Task: estimate the r2SCAN+U+rVV10 result for EuMnI4 [P2/m].
Answer: total magnetic moment per atom 0.0 Bohr magnetons per atom

Task: estimate the r2SCAN+rVV10 with HSE06 band edges result for tetragonal ZrO$_{2}$(101) on top of orthorhombic AlInN$_{2}$(010) [wurtzite (10-10)].
Answer: valence band discontinuity ΔE$_{v}$ (positive if higher in ZrO$_{2}$) -1.57 eV and conduction band discontinuity ΔE$_{c}$ (positive if higher in ZrO$_{2}$) 1.60 eV